r2SCAN run on trigonal Ru₂BaO₆ (space group #162) finished: heat capacity at 50 K and constant volume = 34.2 J/(mol K), heat capacity at 100 K and constant volume = 72.9 J/(mol K), heat capacity at 200 K and constant volume = 135.9 J/(mol K), heat capacity at 298 K and constant volume = 171.9 J/(mol K), heat capacity at 600 K and constant volume = 208.8 J/(mol K), heat capacity at 1000 K and constant volume = 218.7 J/(mol K)
r2SCAN run on monoclinic Ni₂Mn (space group #12) finished: energy above the convex hull = 54 meV/atom, cohesive energy Ec = 4.36 eV per atom, electronic DOS g(EF) = 0.47 per eV per atom, bare electronic specific heat coefficient γ = 3.36 mJ/(mol K²), theoretical density = 8.25 g/cc
r2SCAN run on orthorhombic Sc₅GeSb₂ (space group #62) finished: energy above the convex hull = 0.0 meV/atom, cohesive energy Ec = 4.60 eV per atom, electronic DOS g(EF) = 0.76 per eV per atom, bare electronic specific heat coefficient γ = 14.40 mJ/(mol K²), theoretical density = 5.04 g/cc, ΔEf with SOC = -0.963 eV per atom
PBEsol+DMFT run on orthorhombic Au₃Pd₃Mo₂ (space group #59) finished: linear specific heat coefficient γ = 50.392 mJ/(mol K²)
PBEsol run on HfPbGe2O8 (space group Cmmm) finished: lowest optical phonon frequency at Γ (imaginary shown as negative) = 62.14 cm⁻¹, coefficient of linear expansion at 300 K averaged over the three principal axes = 4.765 ppm/K, Grüneisen constant γ at 300 K = 1.030, constant-pressure heat capacity at 300 K = 229.4 J/(mol K), S at 298.15 K = 227.2 J/(mol K)
PBEsol+DMFT run on tetragonal dititanium monoxide (Ti2O) (space group #136) finished: linear specific heat coefficient γ = 5.295 mJ/(mol K²)
r²SCAN+rVV10 run on rhombohedral EuPbBr₄ (space group #166) finished: energy above the convex hull = 52 meV/atom, cohesive energy Ec = 3.54 eV per atom, electronic DOS g(EF) = 0.12 per eV per atom, bare electronic specific heat coefficient γ = 1.68 mJ/(mol K²), theoretical density = 5.33 g/cc, ΔEf with SOC = -1.591 eV per atom
PBEsol+DMFT run on hexagonal AlV₃N₂ (space group #194) finished: linear specific heat coefficient γ = 20.202 mJ/(mol K²)
r2SCAN run on TiMnIrSn (space group F-43m) finished: heat capacity at 50 K and constant volume = 32.4 J/(mol K), heat capacity at 100 K and constant volume = 66.8 J/(mol K), heat capacity at 200 K and constant volume = 89.2 J/(mol K), heat capacity at 298 K and constant volume = 94.8 J/(mol K), heat capacity at 600 K and constant volume = 98.4 J/(mol K), heat capacity at 1000 K and constant volume = 99.2 J/(mol K)
r2SCAN run on orthorhombic GaZn₂LaGe (space group #44) finished: energy above the convex hull = 48 meV/atom, cohesive energy Ec = 3.25 eV per atom, electronic DOS g(EF) = 0.22 per eV per atom, bare electronic specific heat coefficient γ = 2.55 mJ/(mol K²), theoretical density = 6.98 g/cc
r2SCAN run on tetragonal Cr₂MoGe (space group #131) finished: energy above the convex hull = 76 meV/atom, cohesive energy Ec = 4.12 eV per atom, electronic DOS g(EF) = 0.60 per eV per atom, bare electronic specific heat coefficient γ = 5.60 mJ/(mol K²), theoretical density = 8.15 g/cc
r2SCAN run on orthorhombic SnIn (space group #65) finished: energy above the convex hull = 118 meV/atom, cohesive energy Ec = 2.71 eV per atom, electronic DOS g(EF) = 0.48 per eV per atom, bare electronic specific heat coefficient γ = 2.28 mJ/(mol K²), theoretical density = 7.20 g/cc, ΔEf with SOC = 0.120 eV per atom
r2SCAN run on hexagonal Al₃Ni₂Er (space group #191) finished: energy above the convex hull = 0.0 meV/atom, electronic DOS g(EF) = 0.35 per eV per atom, bare electronic specific heat coefficient γ = 4.92 mJ/(mol K²), theoretical density = 6.56 g/cc
r2SCAN run on monoclinic Pd₄Ca₄As₃ (space group #15) finished: energy above the convex hull = 10 meV/atom, cohesive energy Ec = 4.05 eV per atom, electronic DOS g(EF) = 0.30 per eV per atom, bare electronic specific heat coefficient γ = 7.9 mJ/(mol K²), theoretical density = 6.07 g/cc
PBEsol run on half-Heusler SnCoTa (space group #216) finished: lowest optical phonon frequency at Γ (imaginary shown as negative) = 185.0 cm⁻¹, direction-averaged optical dielectric constant = 21.21, coefficient of linear expansion at 300 K averaged over the three principal axes = 6.596 ppm/K, Grüneisen constant γ at 300 K = 1.594, constant-pressure heat capacity at 300 K = 70.23 J/(mol K), S at 298.15 K = 91.98 J/(mol K)
r2SCAN run on tetragonal MoWBa₂O₈ (space group #82) finished: heat capacity at 50 K and constant volume = 68 J/(mol K), heat capacity at 100 K and constant volume = 133 J/(mol K), heat capacity at 200 K and constant volume = 198 J/(mol K), heat capacity at 298 K and constant volume = 232 J/(mol K), heat capacity at 600 K and constant volume = 275 J/(mol K), heat capacity at 1000 K and constant volume = 289 J/(mol K)
PBEsol+DMFT run on hexagonal Fe₃Ge, -2.4% biaxial strain in the (0001) plane finished: linear specific heat coefficient γ = 80.72 mJ/(mol K²)
r2SCAN run on monoclinic Zr₂HfC₂ (space group #15) finished: energy above the convex hull = 54 meV/atom, cohesive energy Ec = 7.44 eV per atom, electronic DOS g(EF) = 0.45 per eV per atom, bare electronic specific heat coefficient γ = 5.35 mJ/(mol K²), theoretical density = 8.26 g/cc, ΔEf with SOC = -0.847 eV per atom
r2SCAN run on cubic InPt₄Gd (space group #216) finished: energy above the convex hull = 9 meV/atom, cohesive energy Ec = 5.72 eV per atom, electronic DOS g(EF) = 0.55 per eV per atom, bare electronic specific heat coefficient γ = 7.80 mJ/(mol K²), theoretical density = 15.89 g/cc, ΔEf with SOC = -0.839 eV per atom
PBEsol+DMFT run on HfMn2As2 (space group I4/mmm), -0.5% biaxial strain in the (110) plane finished: linear specific heat coefficient γ = 13.385 mJ/(mol K²)
r2SCAN run on orthorhombic SnCuPd₁₄ (space group #38) finished: energy above the convex hull = 32 meV/atom, cohesive energy Ec = 4.15 eV per atom, electronic DOS g(EF) = 1.15 per eV per atom, bare electronic specific heat coefficient γ = 43.2 mJ/(mol K²), theoretical density = 11.54 g/cc, ΔEf with SOC = -0.120 eV per atom
PBEsol+DMFT run on Pd2NiTe2 (space group Ibam) finished: linear specific heat coefficient γ = 7.875 mJ/(mol K²)
r²SCAN, harmonic, at constant volume run on tetragonal Tm₂TeO₆ (space group #136) finished: molar heat capacity at constant volume at 298 K (harmonic, r²SCAN) = 170.1 J/(mol K)
a learned potential, harmonic, on a structure that the potential relaxed and DFT didn't run on Zn2Fe(PO4)2 (space group P-3) finished: edge ratio ν_high/ν_low of the lowest-lying vibrational band gap predicted by an ML potential (1 for a gapless spectrum) = 1.13, zero-point energy from a machine-learned potential = 87.4 meV/atom, S_vib (298 K, MLIP) = 231 J/(mol K)